First-principles data

[r2SCAN] intermetallic Mn13Fe2 (10-1) surface [P-1]: γ_surf = 1.96 J/m2
[PET-OMat-S (machine-learned potential)] intermetallic AuIn (001) surface [Cmcm], 6.4 Å thick layer: γ_surf = 0.62 J/m2
[r2SCAN+U+rVV10] SrFe2(P2O7)2 (011) surface [P-1] (remark: may be polar): γ_surf = 1.13 J/m2
[r2SCAN] CaMgOS (120) surface [Pca21], outermost layer CaS, subsurface MgO: γ_surf = 0.85 J/m2
[r2SCAN+rVV10] mercury zinc selenide Hg3ZnSe4 [I-42m], (102) face: γ_surf = 0.36 J/m2
[r2SCAN+U] calcium orthovanadate (Ca3V2O8) [C2/m], (201) face: γ_surf = 0.71 J/m2
[r2SCAN] ferric titanate (Fe2TiO5) [C2/c], (10-1) face: γ_surf = 0.96 J/m2
[r2SCAN+rVV10] intermetallic Hg8In (631) surface [I4/mmm]: γ_surf = 0.50 J/m2
[LDA] Cu2CdSiS4 (100) surface [I-42m], 8.1 Å thick layer: γ_surf = 1.10 J/m2
[SevenNet-l3i5 (machine-learned potential)] pyrite-type rhodium dioxide (001) surface, 14.4 Å thick layer: γ_surf = 1.56 J/m2
[r2SCAN] In3Se2S2 (40-1) surface [C2/m]: γ_surf = 0.21 J/m2
[r2SCAN] MnCo2Al4 [P4/mmm], (112) surface: γ_surf = 1.88 J/m2
[r2SCAN] palladium titanium oxide PdTiO4 [Cmmm], (010) face: γ_surf = 1.11 J/m2
[PBEsol] Ti3Ir2CuGaAl2 (010) surface [Amm2], 6.2 Å thick layer: γ_surf = 2.57 J/m2
[r2SCAN] lanthanum bismuth gallium oxide LaBiGa2O6 [Cmc21], (112) face: γ_surf = 1.16 J/m2
[r2SCAN] potassium ferrite (KFeO2) [Cc], (100) face: γ_surf = 0.60 J/m2
[WC] LaYAgZn [P4mm], (110) surface, 5.1 Å film (remark: doubtful: it includes the strain energy of another functional's geometry): γ_surf = 1.22 J/m2
[r2SCAN] Rh2NiSn [Fm-3m], (331) surface: γ_surf = 1.79 J/m2
[r2SCAN] palladium(II) fluoride (PdF2) [Pa-3], (100) face, outermost layer F, subsurface Pd: γ_surf = 0.83 J/m2
[r2SCAN] intermetallic Ca2Mg2Cu6Zn9 (21-31) surface [R-3m]: γ_surf = 1.13 J/m2
[r2SCAN+rVV10] Y2CTe [P63/mmc], (10-10) surface: γ_surf = 0.95 J/m2
[r2SCAN+SOC] InGaN2 [Pmc21], (010) surface, 11.6 Å film (remark: doubtful: it includes the strain energy of another functional's geometry): γ_surf = 1.59 J/m2
[LDA] Al2BAs3 (010) surface [Imm2], 5.7 Å thick layer (remark: doubtful: it includes the strain energy of another functional's geometry): γ_surf = 1.23 J/m2
[r2SCAN] RbPb26Se26F [I4mm], (001) surface: γ_surf = 0.22 J/m2